{"formula": "F6 Fr2 Tl1 Yb1", "sg": "Fm-3m", "xc": "HSE06 hybrid DFT", "theoretical direct band gap [eV]": 4.76}
{"formula": "PrBiCu2O2Se2", "sg": "P4mm", "xc": "r2SCAN meta-GGA", "remark": "4f levels left out", "theoretical energy band gap [eV]": 0.55}
{"formula": "Ba3 Co3 Cu5 O24 Sr5", "sg": "P1", "xc": "HSE06 hybrid DFT", "maximum absolute local magnetic moment on Co (atomic-sphere integration) [μ_B]": 2.76, "maximum absolute local magnetic moment on Cu (atomic-sphere integration) [μ_B]": 0.78, "maximum absolute local magnetic moment on O (atomic-sphere integration) [μ_B]": 0.65}
{"formula": "NbGaF6", "sg": "R-3", "case": "V substituting for Nb, 1 in 4", "xc": "DFT (PBEsol)", "cell parameter a [Å]": 6.188, "lattice parameter c [Å]": 15.44, "average bond length at the dopant site (6 nearest neighbors) [Å]": 1.787, "change in cell volume per atom [%]": -4.196}
{"formula": "Mn2FeAl3", "sg": "P4/mmm", "xc": "SevenNet-0 (machine-learned potential)", "E_f [eV atom⁻¹]": -0.32}
{"formula": "Fe1 Mn1 Ti2", "sg": "Fm-3m", "xc": "r2SCAN meta-GGA", "interband imaginary permittivity ε″ at 0.5 eV": 41, "interband imaginary permittivity ε″ at 0.75 eV": 28, "interband imaginary permittivity ε″ at 1 eV": 17, "interband imaginary permittivity ε″ at 1.25 eV": 14, "interband imaginary permittivity ε″ at 1.5 eV": 16, "interband imaginary permittivity ε″ at 2 eV": 15}
{"formula": "Ba4 Pd3", "sg": "C2/m", "case": "(001) facet", "xc": "the study of adsorption in HSE06+D4 (starting from r2SCAN's structures)", "H adsorption energy (HSE06+D4) [eV]": -0.85}
{"formula": "Ag3 P7 Sn1", "sg": "P21/m", "case": "free carriers (electrons)", "xc": "r2SCAN + spin-orbit coupling", "remark": "The undoped crystal's own electrons and holes change the coefficient by 10 μV/K or more up to 10¹⁹ per cm³ at 900 K, and the second set's often at heavier doping and lower temperature too. Those values hang on the gap, and on giving electrons and holes the same relaxation time. r2SCAN usually makes a gap too narrow. HSE06 gives these bands a gap of 1.09 eV", "Seebeck coefficient α for a doping density of 1e+18/cm³ at 300 K [μV/K]": -466, "Seebeck coefficient α for a doping density of 1e+19/cm³ at 300 K [μV/K]": -273, "Seebeck coefficient α for a doping density of 1e+20/cm³ at 300 K [μV/K]": -112, "Seebeck coefficient α for a doping density of 1e+21/cm³ at 300 K [μV/K]": -31}
{"formula": "rutile tin(IV) oxide", "sg": "P42/mnm", "case": "(100)-plane biaxial strain: +1.5%", "xc": "WC", "remark": "doubtful: the gap is so narrow that the bands may be inverted", "electron effective mass [m_0]": 0.16, "measured": "unstrained SnO2 (P42/mnm): electron mass 0.3 m_e (density-of-states)"}
{"formula": "WRh3Ir2", "sg": "Pmmn", "xc": "r2SCAN meta-GGA", "resistivity × MFP, worst axis [×10⁻¹⁶ Ω m²]": 14.8}
{"formula": "P42/nmc HfO2(100) on I41/amd HfSiO4(101)", "xc": "r2SCAN+rVV10 with HSE06 band edges", "valence band offset of HfO2 with respect to HfSiO4 [eV]": 0.34, "conduction band offset of HfO2 with respect to HfSiO4 [eV]": -0.65}
{"formula": "Al3 As3 In1 Sb1", "sg": "P3m1", "case": "(11-20) facet, d_slab = 4.2 Å", "xc": "DFT (PBEsol)", "surface ionization potential (IP) [eV]": 5.52}
{"formula": "Cd4 Hg2 S3 Se3", "sg": "P3m1", "xc": "DFT (PBEsol)", "lowest optical phonon frequency at Γ (imaginary shown as negative) [cm-1]": 18.55}
{"formula": "Cr1 Pt2 Si3", "sg": "Pmc21", "xc": "r2SCAN meta-GGA", "magnetic moment [μ_B/atom]": 0.00}
{"formula": "CoSi on a Si(100) substrate, with B segregated at the interface", "xc": "r2SCAN meta-GGA", "interface energy per unit area [J/m2]": 1.61}
{"formula": "At2 Cl2 Cs2 Pb1", "sg": "I4/mmm", "xc": "BEEF-vdW", "volume per atom [Å³ per atom]": 49.1}
{"formula": "Bi1 O9 Sb3", "sg": "P21/m", "case": "hydrogen interstitial", "xc": "HSE06 hybrid DFT", "remark": "further charges may be stable", "(+1/0) charge transition level above the VBM [eV]": 3.64, "donor ionization energy (+1/0) [eV]": 0.04}
{"formula": "B5 Lu3 O12", "sg": "Pmna", "xc": "r2SCAN meta-GGA", "rigidity modulus [GPa]": 124, "modulus of elasticity in tension [GPa]": 310}
{"formula": "Ag2 Se2 Sn1 Te1", "sg": "Cmc21", "case": "(110) facet, a half layer of Se termination above Ag", "xc": "r2SCAN+rVV10", "γ_surf [J/m2]": 0.42}
{"formula": "Li3 O6 Rh2 Tl1", "sg": "C2/m", "xc": "r2SCAN meta-GGA", "average Bader volume of Li [Å³]": 3.2, "average Bader volume of Tl [Å³]": 15.2, "average Bader volume of Rh [Å³]": 12.0, "average Bader volume of O [Å³]": 12.5}
{"formula": "Bi2 Ca1 In1 O6", "sg": "R3", "xc": "r2SCAN meta-GGA", "incompressibility [GPa]": 115}
{"formula": "a-LuO1.29N0.14 on GaN", "xc": "r2SCAN with hybrid band edges", "remark": "a learned potential made the glass; this method failed a lab check: barrier for electrons", "conduction band discontinuity (LuO1.29N0.14 minus GaN) [eV]": 1.07}
{"formula": "F3 K2 Mn1 O4 S1", "sg": "Pbcn", "xc": "r2SCAN+U", "remark": "elastically unstable", "density [g cm⁻³]": 2.88, "measured": "density 2.87 g/cm³ (single crystal, X-ray density)"}
{"formula": "N3 P1 Zr1", "sg": "C2/c", "xc": "r2SCAN meta-GGA", "√⟨u_a²⟩ of N at 298 K [Å]": 0.064, "rms displacement u_rms of N along [010] at T = 298 K [Å]": 0.070, "√⟨u_c²⟩ of N at 298 K [Å]": 0.066}
{"formula": "Cr1 F6 Pt1", "sg": "P-1", "case": "ferromagnetic (010) sheets with alternating magnetization", "xc": "SOGGA", "remark": "doubtful: it includes the strain energy of another functional's geometry", "energy relative to the FM-initialized state [meV per Cr atom]": 14.48}
{"formula": "rubidium tetrafluoroaluminate (RbAlF4)", "sg": "P4/mmm", "xc": "r2SCAN meta-GGA", "electron Fröhlich parameter αe": 4.88, "electron polaron binding energy [meV]": 215, "electron polaron mass [m_0]": 1.9, "mean LO phonon frequency ωLO [meV]": 41}
{"formula": "As4 Cu6 Sr1", "sg": "I4/mmm", "xc": "r2SCAN meta-GGA", "interband imaginary permittivity ε″ at 0.5 eV": 41, "interband imaginary permittivity ε″ at 0.75 eV": 25, "interband imaginary permittivity ε″ at 1 eV": 16, "interband imaginary permittivity ε″ at 1.25 eV": 14, "interband imaginary permittivity ε″ at 1.5 eV": 16, "interband imaginary permittivity ε″ at 2 eV": 9.1}
{"formula": "In2SbAs", "sg": "P-4m2", "xc": "r2SCAN+rVV10", "zz component of the In electric-field-gradient tensor in its principal axis system [×10²¹ V/m²]": -0.96, "In quadrupolar asymmetry parameter ηQ": 0.27, "magnitude of e²qQ/h at the In site [MHz]": 18.0, "highest-frequency In NQR line [MHz]": 2.98, "zz component of the Sb electric-field-gradient tensor in its principal axis system [×10²¹ V/m²]": 3.89, "Sb quadrupolar asymmetry parameter ηQ": 0.00}
{"formula": "Ag1 Eu1 F1 Se1", "sg": "P4/nmm", "xc": "LDA+U", "magnetic moment [μ_B/atom]": 1.75}
{"formula": "Cd1 Mn3 O8 Si2", "sg": "Pmn21", "xc": "r2SCAN+U", "OER overpotential [V]": 0.58, "reaction Gibbs energy ΔG of the OH-to-O step [eV]": 1.46, "Gibbs free energy of OH adsorption [eV]": 0.55, "absolute deviation of the OH* → O* reaction free energy from 1.6 eV [eV]": 0.14}
{"formula": "Ag2 Ga3 Zn3", "sg": "C2/m", "xc": "r2SCAN meta-GGA", "optical absorption per unit volume of a small spherical particle in water between 400 and 700 nm [μm²/μm³]": 6.6, "optical absorption per unit volume of a small spherical particle in water between 700 and 1350 nm [μm²/μm³]": 2.6}
{"formula": "glassy Ta2O5-TiO2-GeO2-HfO2 (molar ratio 50.4:19.5:18:12)", "xc": "r2SCAN with HSE06's shift", "remark": "a learned potential made the glass", "theoretical Eg (Tauc) [eV]": 4.533, "n(633 nm)": 2.127}